Simulation summary

r2SCAN+rVV10 run on CsKAgP (No. 11) finished: ΔEf = -0.43 eV/atom
r2SCAN+rVV10 run on AgIn₂Po₃At (No. 8) finished: ΔEf = -0.22 eV/atom
r2SCAN+rVV10 run on Sr₈As₅I (No. 82) finished: ΔEf = -1.47 eV/atom
r²SCAN run on BaScF₅ (No. 71) finished: ΔEf = -4.19 eV/atom
r2SCAN+rVV10 run on K₃AcNp₂Se₆ (No. 12) finished: ΔEf = -1.90 eV/atom
r²SCAN run on HfCr₄C₅ (No. 194) finished: ΔEf = 0.04 eV/atom
revPBE run on chalcopyrite silver indium selenide finished: ΔEf = -0.41 eV/atom [expt.: formation enthalpy -241.8 kJ/mol]
GGA-PBEsol run on AcRh (No. 194) finished: ΔEf = -0.63 eV/atom
WC run on CaZrIr₂Al (No. 119) finished: ΔEf = -0.70 eV/atom
r²SCAN run on Hf2OsH2 (I4/mmm) finished: ΔEf = -0.66 eV/atom
HSE run on WAs (No. 63) finished: ΔEf = 0.15 eV/atom
r²SCAN run on Na₃ScAs₂Se₆ (No. 12) finished: ΔEf = -1.00 eV/atom
optB88-vdW run on 1T-titanium disulfide finished: ΔEf = -1.43 eV/atom [expt.: formation enthalpy -97.3 kcal/mol, or -1.41 eV/atom (α, 298 K)]
r²SCAN run on Y₃CoZn₂ (No. 62) finished: ΔEf = -0.27 eV/atom
r²SCAN run on AgCd₃ (No. 187) finished: ΔEf = -0.03 eV/atom [expt.: AgCd3 (P63/mmc): formation enthalpy -20 kJ/mol (298 K)]
r2SCAN+rVV10 run on Cs₃MoS₄ (No. 62) finished: ΔEf = -1.25 eV/atom
r²SCAN run on Ni15In4Si (P4/mmm) finished: ΔEf = -0.11 eV/atom
r2SCAN+U run on LiMnInF₆ (No. 102) finished: ΔEf = -2.95 eV/atom
r2SCAN+rVV10 run on Sr₆P₃N (No. 148) finished: ΔEf = -1.12 eV/atom
r²SCAN run on Ti₂Pd₃Pt₃ (No. 194) finished: ΔEf = -0.83 eV/atom
MS2 run on Rb₃NbSe₃Te (No. 36), Cm chemical order, 40% hetero-pairs (remark: doubtful: it includes the strain energy of another functional's geometry) finished: ΔEf = -1.08 eV/atom
MS2 run on ordered Sn₀.₅Si₀.₅O₂ (No. 17) (remark: doubtful: it includes the strain energy of another functional's geometry) finished: ΔEf = -1.99 eV/atom
r2SCAN+rVV10 run on Rb₂AgRhBr₆ (No. 164) finished: ΔEf = -1.11 eV/atom
HSE run on SnGe8C (R3m) finished: ΔEf = 0.35 eV/atom
mBEEF run on ScZrNi4Al2 (P-6m2) (remark: doubtful: it includes the strain energy of another functional's geometry) finished: ΔEf = -0.68 eV/atom
MACE-MPA-0 (machine-learned potential) run on Ti₅Fe₃ (No. 65) finished: ΔEf = -0.22 eV/atom
GGA-PBEsol run on Cu6Ge (R-3m) finished: ΔEf = 0.00 eV/atom
r2SCAN+rVV10 run on Y₄InSe₃ (No. 65) finished: ΔEf = -1.67 eV/atom
MS1 run on Sc₄Bi₃Te (No. 65) finished: ΔEf = -0.88 eV/atom
r²SCAN run on Sr₃YbRhO₆ (No. 167) finished: ΔEf = -2.74 eV/atom
r²SCAN run on Li₄Cd₂InVS₈ (No. 3) finished: ΔEf = -1.09 eV/atom
r2SCAN+rVV10 run on CsHoSiS₄ (No. 19) finished: ΔEf = -1.69 eV/atom